First-principles data

Calculations on Li2CrZrS4 (lithium chromium zirconium sulfide) (P2/m) with r2SCAN + spin-orbit coupling yield a theoretical limit of the magnetic energy product (BH)_max of 17 kJ/m³ and a spin magnetisation of 0.30 T.
With r2SCAN + spin-orbit coupling, we obtain for MnTa2Se5 (manganese tantalum selenide) (Cmcm) a theoretical limit of the magnetic energy product (BH)_max of 8 kJ/m³ and a spin magnetisation of 0.20 T.